Calculated properties

With r2SCAN+rVV10, we obtain for CsScSe₅U [Cmcm] a magnetic moment of 0.00 μB/atom.